Simulation summary

| crystal | space group | system | method | remark | result | measured |
|---|---|---|---|---|---|---|
| monoclinic Hf₂ZrBi | P2₁/m, monoclinic | - | r2SCAN meta-GGA | - | volume-specific absorption cross-section σ_abs/V of a small sphere in H₂O (400–700 nm) 13 μm²/μm³; volume-specific absorption cross-section σ_abs/V of a small sphere in H₂O (700–1350 nm) 5.4 μm²/μm³ | - |
| monoclinic CsV₃O₈ | P2₁/m, monoclinic | - | r2SCAN+rVV10 | - | mean atomic volume 14 Å³ per atom | - |
| C19H14O3 | P-1 | - | r2SCAN+rVV10 shifted to the HSE06 gap | - | refractive index at 589 nm in a direction 27° from the b axis 1.66; RI at 589 nm (15° from the c axis) 1.98; refractive index for 589 nm light polarised at an angle of 41° to the a-axis 2.15 | - |
| orthorhombic LuNi₃B₂ | Cmmm, orthorhombic | (010)-oriented surface, no spin | r2SCAN meta-GGA | - | surface energy σ 2.4 J m⁻² | - |
| Ba4SrB3N6 | Im-3m | - | r2SCAN meta-GGA | - | volume-specific absorption cross-section σ_abs/V of a small sphere in H₂O (400–700 nm) 3.2 μm²/μm³; volume-specific absorption cross-section σ_abs/V of a small sphere in H₂O (700–1350 nm) 14 μm²/μm³ | - |
| hexagonal CrAs | P6₃/mmc, hexagonal | - | r2SCAN meta-GGA | - | maximum local spin magnetic moment μ_spin within a sphere 2.84 Bohr magnetons; splitting between spin-up and spin-down bands averaged over the top 1 eV of filled states 0.295 eV; splitting between spin-up and spin-down bands averaged over the bottom 1 eV of empty states 0.22 eV; maximum current spin polarization 0.0 %; stabilization energy of the best altermagnetic state over the best competing magnetic state 26 meV per magnetic atom | CrAs (MnP type): ordered moment = 1.7 μB (for Cr, double-helix order) |
| cubic KNaBaSn | F4̄3m, cubic | - | PET-OMat-S (machine-learned potential) | - | formation enthalpy -0.3 eV per atom | - |
| IrRh | R-3m | neutral Rh vacancy, 32-atom cell | r2SCAN meta-GGA | - | D(E) averaged from about 0.4 eV below to about 0.4 eV above E_F 1.126 states/eV per atom | - |
| tetragonal BaCu₂F₈ | I422, tetragonal | - | r2SCAN meta-GGA | - | calculated minimum vertical gap between the valence and conduction bands 2.03 eV | - |
| CaNbO2N | Pmc21 | - | r2SCAN meta-GGA | - | band gap pressure coefficient -44.7 meV/GPa; calculated volumetric deformation potential of the energy gap 6.35 eV; calculated logarithmic volume derivative of the minimum direct bandgap 6.00 eV; bulk modulus under hydrostatic loading 142 GPa | - |
| monoclinic CoAu₂Te₅ | C2/c, monoclinic | - | r2SCAN+rVV10 | - | formation enthalpy -0.1 eV per atom | - |
| ZnS(0001)A [P6₃mc] on La₂O₃(0001) [P3̄m1] | - | - | r2SCAN+rVV10 with HSE06 band edges | - | valence band offset (ZnS relative to La₂O₃) 1.24 eV; conduction band offset (ZnS relative to La₂O₃) -0.589 eV | - |
| monoclinic CaYCuTe₃ | P2₁/m, monoclinic | (010)-oriented surface, 8.4 Å film | BLYP | doubtful: it includes the strain energy of another functional's geometry | surface energy σ 0.4 J m⁻² | - |
| Ge(001)/Pd₂Ga interface | - | - | r2SCAN meta-GGA | - | interface energy E_int 0.66 J m⁻² | - |
| CsIrTaO6 | Imma | - | r2SCAN shifted to the HSE06 gap | - | calculated absorption onset relative to the band gap 0.09 eV; direct absorption edge (α = 10 μm⁻¹) 1.91 eV; direct optical absorption coefficient α at λ = 589 nm 11 per μm; η_max of an ideal 0.5 μm thick solar cell (direct transitions only) 29.5 % | - |
| orthorhombic Ca₃IrSi₃ | Cmcm, orthorhombic | - | r2SCAN meta-GGA | - | ħω_p 2.96 eV; root-mean-square Fermi velocity 4.09 ×10⁵ m/s; ρ_0λ product 24.2 ×10⁻¹⁶ Ω m²; lowest Drude plasma frequency 1.58 eV; ħω_p (max) 4.31 eV; best-axis ρλ 12.0 ×10⁻¹⁶ Ω m² | - |